revTPSS predicts that marcasite-type RuP2 in Pnnm has a ΔH_f of -0.61 eV atom⁻¹.
HSE06 + SOC gives mobile electrons in LiReO2F4 in P-42_1m (remark: The electrons are so heavy that they may hop rather than move in bands, which the calculation assumes) a thermopower S with 1e+18 carriers/cm³ at 600 K of -862 μV/K, a thermopower S with 1e+19 carriers/cm³ at 600 K of -664 μV/K, a thermopower S with 1e+20 carriers/cm³ at 600 K of -465 μV/K and a thermopower S with 1e+21 carriers/cm³ at 600 K of -265 μV/K.